Calculated properties

1. Au2(Se2O5)(SeO3)2 [No. 15], O vacancy, Wyckoff site 8f, x = 0.13, y = 0.05, z = 0.75: r²SCAN with HSE06 band edges (remark: further charges may be stable) zero phonon line (hole capture at charge 0) 1.62 eV, relaxation energy (hole capture at charge 0) 0.51 eV, mean phonon energy (hole capture at charge 0) 58 meV, classical barrier to nonradiative capture (hole capture at charge 0) 0.60 eV, emission peak if radiative (hole capture at charge 0) 1.11 eV, emission width at 300 K (hole capture at charge 0) 0.45 eV
2. Zn2AlO2N [No. 36], antisite N on the O sublattice: r²SCAN with HSE06 band edges zero phonon line (electron capture at charge 0) 1.81 eV, relaxation energy (electron capture at charge 0) 0.51 eV, mean phonon energy (electron capture at charge 0) 65 meV, lower bound on the Huang Rhys factor (electron capture at charge 0) 7.8, classical barrier to nonradiative capture (electron capture at charge 0) 0.84 eV, emission peak if radiative (electron capture at charge 0) 1.31 eV